First-principles data

- Hf3 Se1 (No. 63): SevenNet-0 (machine-learned potential) (remark: doubtful: it relaxed to a cell whose proportions differ from the given one's by over 8%) conventional cell volume 334.7 Å³, number of atoms in the cell 16, volume per atom 20.92 Å³
- CO2-III (Cmce): HSE06+D3 (remark: doubtful: two programs disagree under rVV10) conventional cell volume (Z = 4) 182.0 Å³
- Ag4 Cd1 S7 Si2 (No. 9): r2SCAN meta-GGA conventional cell volume 1219 Å³, number of atoms in the cell 56
- In1 Li1 (No. 227): DFT (PBEsol) conventional cell volume 311.3 Å³, number of atoms in the cell 16
- Ba1 O6 Sr1 Ti1 Zr1 (No. 216): MACE-MPA-0 (machine-learned potential) conventional cell volume 553.7 Å³, number of formula units Z 4, volume per atom 13.84 Å³
- Cu2ZnSnSe3Te (Cm): SevenNet-0 (machine-learned potential) conventional cell volume (16 atoms) 404.6 Å³
- Ba3 Sr1 Te4 (No. 221): r2SCAN meta-GGA conventional cell volume 340.8 Å³, number of formula units Z 1
- K2 S4 Zn3 (No. 72): r2SCAN meta-GGA conventional cell volume 820.1 Å³, number of formula units Z 4
- ordered Mg0.75Zn0.25O (No. 65): r2SCAN meta-GGA conventional cell volume (16 atoms) 149.9 Å³, volume per atom 9.371 Å³
- MoTeO6 (R-3): r2SCAN meta-GGA conventional cell volume (hexagonal axes, Z = 3) 289.7 Å³
- 1T-HfSe2 (P-3m1): DFT-LDA conventional cell volume (3 atoms) 69.65 Å³
- Au2 La1 Mg1 Zn2 (No. 164): DFT (PBEsol) conventional cell volume 119.4 Å³, number of formula units Z 1